DFT results

crystal  space group  theory  result
anti-Ruddlesden–Popper Ca4As2O  I4/mmm  DFT (PBEsol)  unit-cell volume 310.6 Å³; number of formula units Z 2; volume per atom 22.18 Å³
zinc blende gallium phosphide  F-43m  GFN1-xTB (tight binding)  unit cell volume 180.2 Å³; number of formula units Z 4; volume per atom 22.52 Å³
CaMgS2  R-3m  r2SCAN meta-GGA  conventional cell volume (hexagonal axes) 243.1 Å³; number of formula units Z 3
La3As2Bi  P-3m1  HSEsol  unit-cell volume (Z = 1) 185.1 Å³
ZrMo3C4  I4/mmm  r2SCAN meta-GGA  cell volume 174.8 Å³; number of formula units Z 2
Li2PbGeSe2S2  Fmm2  HSE06 hybrid DFT  unit cell volume 713.9 Å³; number of atoms in the cell 32; volume per atom 22.31 Å³
PbCdSTe  R3m  r2SCAN meta-GGA  unit-cell volume (hexagonal axes) 394.4 Å³; number of formula units Z 3
InGa2AsSb2  P3m1  DFT (PBEsol)  cell volume V (6 atoms) 171.3 Å³
TaNbAu3  Cmcm  HSE06 hybrid DFT  cell volume V (Z = 4) 347.0 Å³
SnHfSi2O8  Cmmm  r2SCAN meta-GGA  unit cell volume (Z = 2) 240.0 Å³
Bi2PdHfO6  P21/c  r2SCAN+rVV10  unit cell volume 1111 Å³; number of atoms in the cell 80
Sb4Te3  R-3m  r2SCAN+rVV10  volume of the conventional unit cell (hexagonal axes) 676.0 Å³; number of atoms in the cell 21